Task: estimate the HSE06 result for Sn2InAu [#123].
Answer: unit-cell volume 97.13 Å³ and number of atoms in the cell 4